Simulation summary

[r2SCAN] tetragonal Al3Cu12Ga [P4/mmm, No. 123] (remark: metallic, and in good metals electrons carry most of the heat): Pugh's ratio B/G = 3.11, longitudinal wave velocity = 5.25 km s⁻¹, transverse acoustic velocity = 2.49 km s⁻¹, mean sound speed = 2.80 km s⁻¹, Debye temperature = 363 K, κ_L,min = 1.1 W m⁻¹ K⁻¹
[r2SCAN] monoclinic GeO4Sr2 [P2_1/c, No. 14]: Pugh's ratio B/G = 2.03, longitudinal wave velocity = 5.41 km s⁻¹, transverse acoustic velocity = 2.95 km s⁻¹, mean sound speed = 3.29 km s⁻¹, Debye temperature = 398 K, κ_L,min = 1.0 W m⁻¹ K⁻¹
[r2SCAN] Y2Ni3IrAs4 [P-4m2] (remark: metallic, and in good metals electrons carry most of the heat): Pugh's ratio B/G = 3.78, longitudinal wave velocity = 4.73 km s⁻¹, transverse acoustic velocity = 2.09 km s⁻¹, mean sound speed = 2.36 km s⁻¹, Debye temperature = 276 K, κ_L,min = 0.77 W m⁻¹ K⁻¹
[r2SCAN] Cu3TeS3F [R3m]: Pugh's ratio B/G = 3.27, longitudinal wave velocity = 4.41 km s⁻¹, transverse acoustic velocity = 2.05 km s⁻¹, mean sound speed = 2.31 km s⁻¹, Debye temperature = 260 K, κ_L,min = 0.68 W m⁻¹ K⁻¹
[r2SCAN+rVV10] monoclinic Br6GdNa3 [P2_1/c, No. 14]: Pugh's ratio B/G = 2.14, longitudinal wave velocity = 2.90 km s⁻¹, transverse acoustic velocity = 1.56 km s⁻¹, mean sound speed = 1.74 km s⁻¹, Debye temperature = 169 K, κ_L,min = 0.36 W m⁻¹ K⁻¹
[r2SCAN] triclinic CsLi7O14P4 [P-1, No. 2]: Pugh's ratio B/G = 1.66, longitudinal wave velocity = 6.02 km s⁻¹, transverse acoustic velocity = 3.48 km s⁻¹, mean sound speed = 3.86 km s⁻¹, Debye temperature = 502 K, κ_L,min = 1.4 W m⁻¹ K⁻¹
[r2SCAN] trigonal Au2BaCaGa2 [P-3m1, No. 164] (remark: metallic, and in good metals electrons carry most of the heat): Pugh's ratio B/G = 3.01, longitudinal wave velocity = 3.21 km s⁻¹, transverse acoustic velocity = 1.54 km s⁻¹, mean sound speed = 1.73 km s⁻¹, Debye temperature = 177 K, κ_L,min = 0.41 W m⁻¹ K⁻¹
[r2SCAN+rVV10] orthorhombic AsGaLa2 [Cmcm, No. 63] (remark: metallic, and in good metals electrons carry most of the heat): Pugh's ratio B/G = 1.87, longitudinal wave velocity = 4.16 km s⁻¹, transverse acoustic velocity = 2.32 km s⁻¹, mean sound speed = 2.59 km s⁻¹, Debye temperature = 250 K, κ_L,min = 0.52 W m⁻¹ K⁻¹
[r2SCAN+rVV10] tetragonal OSe4Sr5 [I4, No. 79]: Pugh's ratio B/G = 1.51, longitudinal wave velocity = 4.40 km s⁻¹, transverse acoustic velocity = 2.61 km s⁻¹, mean sound speed = 2.89 km s⁻¹, Debye temperature = 283 K, κ_L,min = 0.58 W m⁻¹ K⁻¹
[r2SCAN] Heusler CrFe2Si: Pugh's ratio B/G = 1.54, longitudinal wave velocity = 8.05 km s⁻¹, transverse acoustic velocity = 4.75 km s⁻¹, mean sound speed = 5.26 km s⁻¹, Debye temperature = 710 K, κ_L,min = 2.0 W m⁻¹ K⁻¹
[r2SCAN] tetragonal AgCuTi [P4/nmm, No. 129] (remark: metallic, and in good metals electrons carry most of the heat): Pugh's ratio B/G = 2.72, longitudinal wave velocity = 4.81 km s⁻¹, transverse acoustic velocity = 2.39 km s⁻¹, mean sound speed = 2.68 km s⁻¹, Debye temperature = 322 K, κ_L,min = 0.87 W m⁻¹ K⁻¹
[r2SCAN] cubic K3O3Sb [P2_13, No. 198]: Pugh's ratio B/G = 2.21, longitudinal wave velocity = 3.37 km s⁻¹, transverse acoustic velocity = 1.79 km s⁻¹, mean sound speed = 2.00 km s⁻¹, Debye temperature = 217 K, κ_L,min = 0.51 W m⁻¹ K⁻¹
[r2SCAN+U] monoclinic Ca2O6VW [P2_1/c, No. 14]: Pugh's ratio B/G = 1.81, longitudinal wave velocity = 6.84 km s⁻¹, transverse acoustic velocity = 3.86 km s⁻¹, mean sound speed = 4.29 km s⁻¹, Debye temperature = 564 K, κ_L,min = 1.6 W m⁻¹ K⁻¹
[r2SCAN] tetragonal CaF8SrZn2 [I-4, No. 82]: Pugh's ratio B/G = 3.53, longitudinal wave velocity = 4.85 km s⁻¹, transverse acoustic velocity = 2.20 km s⁻¹, mean sound speed = 2.48 km s⁻¹, Debye temperature = 310 K, κ_L,min = 0.91 W m⁻¹ K⁻¹
[r2SCAN] hexagonal As2BiSbZr4 [P-6m2, No. 187] (remark: metallic, and in good metals electrons carry most of the heat): Pugh's ratio B/G = 1.79, longitudinal wave velocity = 4.99 km s⁻¹, transverse acoustic velocity = 2.83 km s⁻¹, mean sound speed = 3.14 km s⁻¹, Debye temperature = 330 K, κ_L,min = 0.74 W m⁻¹ K⁻¹
[r2SCAN] tetragonal In2Sc [I4_1/amd, No. 141] (remark: metallic, and in good metals electrons carry most of the heat): Pugh's ratio B/G = 1.84, longitudinal wave velocity = 4.19 km s⁻¹, transverse acoustic velocity = 2.35 km s⁻¹, mean sound speed = 2.62 km s⁻¹, Debye temperature = 276 K, κ_L,min = 0.62 W m⁻¹ K⁻¹
[r2SCAN] cubic Al7Mg [Fm-3m, No. 225] (remark: metallic, and in good metals electrons carry most of the heat): Pugh's ratio B/G = 1.79, longitudinal wave velocity = 7.40 km s⁻¹, transverse acoustic velocity = 4.19 km s⁻¹, mean sound speed = 4.66 km s⁻¹, Debye temperature = 544 K, κ_L,min = 1.3 W m⁻¹ K⁻¹
[r2SCAN] orthorhombic CaGe2S4 [Pnma, No. 62]: Pugh's ratio B/G = 2.33, longitudinal wave velocity = 4.84 km s⁻¹, transverse acoustic velocity = 2.53 km s⁻¹, mean sound speed = 2.83 km s⁻¹, Debye temperature = 291 K, κ_L,min = 0.66 W m⁻¹ K⁻¹
[r2SCAN] Ba3Zn3(TeO6)(PO4)2 [P321]: Pugh's ratio B/G = 2.39, longitudinal wave velocity = 5.17 km s⁻¹, transverse acoustic velocity = 2.68 km s⁻¹, mean sound speed = 3.00 km s⁻¹, Debye temperature = 367 K, κ_L,min = 0.99 W m⁻¹ K⁻¹
[r2SCAN] hexagonal NiP2Ti6 [P-62m, No. 189] (remark: metallic, and in good metals electrons carry most of the heat): Pugh's ratio B/G = 1.73, longitudinal wave velocity = 7.44 km s⁻¹, transverse acoustic velocity = 4.26 km s⁻¹, mean sound speed = 4.73 km s⁻¹, Debye temperature = 574 K, κ_L,min = 1.5 W m⁻¹ K⁻¹
[r2SCAN] cubic C6Mn21Mo2 [Fm-3m, No. 225] (remark: metallic, and in good metals electrons carry most of the heat): Pugh's ratio B/G = 1.34, longitudinal wave velocity = 6.30 km s⁻¹, transverse acoustic velocity = 3.85 km s⁻¹, mean sound speed = 4.25 km s⁻¹, Debye temperature = 578 K, κ_L,min = 1.6 W m⁻¹ K⁻¹
[r2SCAN+U] hexagonal Ce2O3: Pugh's ratio B/G = 2.82, longitudinal wave velocity = 5.20 km s⁻¹, transverse acoustic velocity = 2.55 km s⁻¹, mean sound speed = 2.87 km s⁻¹, Debye temperature = 340 K, κ_L,min = 0.91 W m⁻¹ K⁻¹
[r2SCAN] orthorhombic AlAu3Sr4 [Pmm2, No. 25] (remark: metallic, and in good metals electrons carry most of the heat): Pugh's ratio B/G = 2.55, longitudinal wave velocity = 2.91 km s⁻¹, transverse acoustic velocity = 1.48 km s⁻¹, mean sound speed = 1.66 km s⁻¹, Debye temperature = 158 K, κ_L,min = 0.33 W m⁻¹ K⁻¹
[r2SCAN+U] inverse weberite MnFeF5·2H2O: Pugh's ratio B/G = 1.97, longitudinal wave velocity = 5.72 km s⁻¹, transverse acoustic velocity = 3.15 km s⁻¹, mean sound speed = 3.51 km s⁻¹, Debye temperature = 476 K, κ_L,min = 1.4 W m⁻¹ K⁻¹